First-principles data

When BaC$_{4}$O$_{4}$ (space group #140) is calculated with hybrid DFT (HSE06), the cell volume is 509.0 Å³ and the number of formula units Z is 4. We ran vdW-DF3-opt1 on strontium hafnium oxide (Sr$_{2}$HfO$_{4}$) (space group #55) and found that its volume of the conventional unit cell (14 atoms) is 204.8 Å³. We ran DFT-PBE on hexagonal Li3P (space group P63/mmc) and found that its unit cell volume is 117.0 Å³ and its number of formula units Z is 2. We ran DFT-PBEsol on SbAlPAs (space group #25) and found that its unit cell volume (Z = 2) is 202.7 Å³. When Ge3Si3P8 (space group Pm) is calculated with DFT (LDA), the conventional cell volume is 289.6 Å³ and the number of atoms in the cell is 14. When the Lu-Sc-Cd compound Lu$_{4}$ScCd$_{5}$ (space group #123) is calculated with DFT (r2SCAN), the unit-cell volume (Z = 1) is 238.3 Å³. We ran MACE-MPA-0+D3(BJ) (machine-learned potential) on BaMgC$_{2}$O$_{6}$ (space group #148) and found that its cell volume V (hexagonal axes) is 374.2 Å³ and its number of formula units Z is 3. We ran DFT (r2SCAN) on the Co-Pd compound Co$_{3}$Pd$_{7}$ (space group #12) and found that its cell volume V is 281.6 Å³ and its number of atoms in the cell is 20.